Computed values

Ga3YN4 (space group P-43m); DFT-PBEsol; cell volume: 102.9 Å³; number of formula units Z: 1
Ag2Pd3Se4 (space group P21/c); DFT-r2SCAN; volume of the unit cell (Z = 2): 351.4 Å³
β-cristobalite AlO4P; DFT-r2SCAN; unit cell volume: 420.5 Å³; number of atoms in the cell: 24
Bi2Mg2Sr (space group P-3m1); DFT-PBEsol; unit cell volume (Z = 1): 156.7 Å³; volume per atom: 31.35 Å³
AlZn3 (space group R-3m); HSE12s; unit-cell volume (hexagonal axes): 187.9 Å³; number of atoms in the cell: 12
Ca2Li3N4P (space group P-3m1); DFT-r2SCAN; unit cell volume: 217.4 Å³; number of atoms in the cell: 20; volume per atom: 10.87 Å³
GeMg2N4Si (space group Pc); MACE-MPA-0 (machine-learned potential); unit-cell volume (16 atoms): 184.3 Å³; volume per atom: 11.52 Å³
SnSSe (space group P63mc); PBE+D3(BJ); unit cell volume: 145.2 Å³; number of formula units Z: 2
AlGaRe2Si2 (space group Pmma); DFT-r2SCAN; conventional cell volume: 162.5 Å³; number of formula units Z: 2; volume per atom: 13.54 Å³
Gd5Si3 (space group P63/mcm); PET-OMATPES (a learned potential that was trained on r²SCAN), at its own relaxed structure and not DFT's; unit cell volume (Z = 2): 405.3 Å³
Co3Th (space group Cmcm); DFT-r2SCAN; cell volume: 266.6 Å³; number of formula units Z: 4; volume per atom: 16.66 Å³
AgCoIrNi (space group Pmm2); DFT-PBEsol; unit cell volume (Z = 1): 52.62 Å³; volume per atom: 13.15 Å³